compound	space group	method	Miller ratio [pm/V]
HfZrGe2O8	I-4m2	r²SCAN	0.001